DFT results

Al₂GeTe (I-42d), at 4 GPa by GW (G₀W₀@PBEsol) => calculated minimum direct band gap 1.489 eV
Fe-Cu-Al compound FeCu₂Al₄ (R-3m) by PBEsol => atomic volume 13.5 Å³/atom
Ti-Mn-Cu compound Ti₈MnCu₃ (P4/mmm) by r2SCAN => product of resistivity and electron mean free path along the least favourable axis 43.2 ×10⁻¹⁶ Ω m², spin polarization of the current 4 %
wurtzite AlN (P63mc), Be on Al's site next to Ga on Al's site by HSE06 => binding energy of the complex (energy released on pairing) for Be_Al⁰ + Ga_Al⁰ -> (Be_Al-Ga_Al)⁰ 0.02 eV, binding energy of the complex (energy released on pairing) for Be_Al⁻ + Ga_Al⁰ -> (Be_Al-Ga_Al)⁻ 0.03 eV